MnNa2Se2 (space group Ibam) by r2SCAN+rVV10 => density of states effective mass for electrons 0.50 mₑ, effective density of states in the conduction band at 300 K 8.8e+18 cm⁻³, ΔE to next CB (same spin) 0.34 eV, hole effective mass 3.6 mₑ, DOS effective mass m*_DOS (holes) 6.5 mₑ, valence-band effective DOS at 300 K 4.1e+20 cm⁻³
CaSr4S5 (space group I4/mmm), at 600 K by r2SCAN+rVV10 => heat-carrier mean free path (median) 23 nm, median velocity of the phonons responsible for heat conduction 2.7 km/s, thermal-conductivity-weighted median phonon lifetime 8.0 ps
sodium metaborate (space group I-42d) by LDA => enthalpy of formation -2.6 eV/atom [experiment: NaBO2 (R-3c): formation enthalpy = -977 kJ/mol (298 K)]
PtSeSO8 (space group Cm), +1.6% biaxial strain in the (010) plane, other dimensions held by r2SCAN+D3(BJ) => ⟨d_NN⟩ 1.608 Å, shortest O–X distance (X in the first shell) 1.417 Å, maximum first-shell bond length around oxygen 1.718 Å
gallium vanadate (space group Cmcm) by r2SCAN shifted to the HSE06 gap => refractive index at 589 nm for light polarized along a 2.08, n_b(589 nm) 2.14, RI at 589 nm (along c) 2.16
CrBiCa2O6 (space group Cmc21) by r2SCAN+U => E above hull 0.0 meV atom⁻¹, ρ 5.00 g/cm³, ΔE_f with SOC -2.396 eV/atom
BaIn4Sn2 (space group Cmmm) by r2SCAN => dip position in the reflection spectrum 440 nm, reflectance at the local minimum of the reflection spectrum 64 %
RhLa (space group Cmcm) by PBEsol => volume per atom 23 A^3/atom
amorphous AlTeOx (Al:Te = 61:39) by r2SCAN+rVV10 (remark: a learned potential made the glass) => mass density 4.423 g/cm³, modulus of elasticity in tension 95.111 GPa, average cation coordination 4.389, average bond length d_avg 1.861 Å, energy of formation ΔE_f -2.299 eV/atom
Er2CdS4 (space group Fd-3m) by r2SCAN (remark: 4f levels left out) => E above hull 0.0 meV atom⁻¹, ρ 5.51 g/cm³ [experiment: density = 5.41 g/cm³ (spinel, experimental)]
Ga2Au2ScSr (space group P-3m1) by r2SCAN (remark: metallic, and in good metals electrons carry most of the heat) => B/G ratio 1.91, longitudinal elastic wave velocity (v_l) 3.87 km/s, S-wave velocity V_S 2.15 km/s, Debye-averaged speed of sound 2.39 km/s, θ_Debye 256 K, minimum lattice thermal conductivity κ_min 0.59 W/m-K
CdAg2SiTe4 (space group I-4) by r2SCAN => volume per atom 32 A^3/atom
Ba2VSbO6 (space group Fm-3m) by PBEsol => lowest optical phonon frequency at Γ (imaginary shown as negative) 116.9 cm⁻¹
Li4GeV2SiO10 (space group P-4m2) by r2SCAN+U => average Bader volume of Li 3.1 Å^3, average Bader volume of Ge 7.5 Å^3, average Bader volume of V 7.5 Å^3, average Bader volume of Si 2.8 Å^3, average Bader volume of O 14.7 Å^3
MnP-type cobalt arsenide by r2SCAN => interband ε_2 at 3 eV 13, interband ε_2 at 5 eV 16
C6H15N3O10P2 (space group P21) by r2SCAN+rVV10 => E above hull 99 meV atom⁻¹, atomization energy per atom 4.58 eV/atom, ρ 1.82 g/cm³
GdCuO3 (space group R-3c) by r2SCAN => per-atom electron population of the occupied Gd(5d) states 1.2, centroid of the occupied Gd 5d PDOS (E_VBM = 0) -3.33 eV, per-atom electron population of the occupied Gd(4f) states 7.1, centroid of the occupied Gd 4f PDOS (E_VBM = 0) -3.32 eV, per-atom electron population of the occupied Cu(3d) states 8.9, centroid of the occupied Cu 3d PDOS (E_VBM = 0) -3.74 eV
La6As3P2O (space group C2/m) by r2SCAN+rVV10 => average Bader volume of La 22.7 Å^3, average Bader volume of As 33.8 Å^3, average Bader volume of P 31.6 Å^3, average Bader volume of O 19.3 Å^3
amorphous TaO (atomic ratio Ta:O = 28.6:71.4), tantalum-site carbon (CTa), mean over sites by HSE06 (remark: this method missed its lab check; a learned potential made the glass; only 3 of 6 sites gave a value) => vertical transition level (0 → -1) relative to the valence band maximum 2.93 eV, vertical CTL (0 → -1) depth from the CBM 2.00 eV, vertical transition level (-3 → -2) relative to the valence band maximum 1.81 eV, vertical CTL (-3 → -2) depth from the CBM 3.06 eV
α-AgSbS2 (space group C2/c), F on S's site, site 8f at 0.14 0.15 0.7 by HSE06 => trap level E_t − E_v (0/+1) 1.40 eV, trap depth E_c − E_t (0/+1) 0.72 eV, trap level E_t − E_v (−1/0) 1.46 eV, trap depth E_c − E_t (−1/0) 0.66 eV
Li3Gd(BO3)2 (space group P21/c) by r2SCAN => paramagnetic Curie–Weiss temperature -1.1 K
Sr2Cu(HSeO3)2(SeO3)2 (space group P-1), at 300 K by r2SCAN => κ_lat (a axis) 2.4 W/m-K, κ_lat (b axis) 1.9 W/m-K
SrMg2In2N4 (space group P-3m1) by r2SCAN => net magnetization 0.0 μB/atom
Ru2BaO6 (space group P-31m) by PBEsol+U => electronic contribution to the dielectric constant 8.01, ionic dielectric constant 10.9, refractive index 2.83, optical anisotropy Δn 1.120, reflectance R (hν < E_g) 0.228, α_el 22.1 Å³ per formula unit